Computed values

We ran r2SCAN+U on triclinic Cu2F10Mn3 (P-1, #2) and found that its cell volume V is 183.5 Å³ and its number of formula units Z is 1.
When monoclinic As2La4NbTe (P2/m, #10) is calculated with PBEsol, the cell volume V (Z = 1) is 235.0 Å³.
When BaNi2GeAs (C2/m) is calculated with SevenNet-0 (machine-learned potential), the cell volume V is 405.9 Å³ and the number of atoms in the cell is 20.
When orthorhombic As2Li2Ni (Cmcm, #63) is calculated with LDA, the cell volume V (20 atoms) is 312.6 Å³.
When orthorhombic InN4Sc2Y (Cmme, #67) is calculated with PBEsol, the cell volume V is 393.3 Å³ and the number of atoms in the cell is 32.
We ran MACE-MPA-0+D3(BJ) (machine-learned potential) on NaMgSbCl6 (P312) and found that its cell volume V is 231.5 Å³ and its number of formula units Z is 1.
We ran PET-MAD-S 1.6 (machine-learned potential) on tetragonal BGaP2 (P-4m2, #115) and found that its cell volume V (Z = 1) is 62.35 Å³.
When tetragonal Cr3Ir12V (P4/mmm, #123) is calculated with r²SCAN, the cell volume V (16 atoms) is 221.0 Å³.
When cubic CCo6Mn2 (Pm-3m, #221) is calculated with r²SCAN, the cell volume V is 394.6 Å³ and the number of formula units Z is 4.
When Rb2K2HClBr2 (P2/m) is calculated with HSE06, the cell volume V is 285.0 Å³ and the number of formula units Z is 1.
When trigonal K3O8P2Sc (P-3m1, #164) is calculated with r2SCAN+rVV10, the cell volume V is 191.2 Å³ and the number of atoms in the cell is 14.
We ran r²SCAN on triclinic strontium pyrovanadate and found that its cell volume V (44 atoms) is 639.8 Å³ and its volume per atom is 14.54 Å³.